First-principles data

When the point defect V_Nb (q = 0) in NbTiGe [P-62m] (27-atom supercell, referenced to the pure elements) is calculated with SCAN (remark: doubtful: it includes the strain energy of another functional's geometry), the energy of formation is 2.75 eV.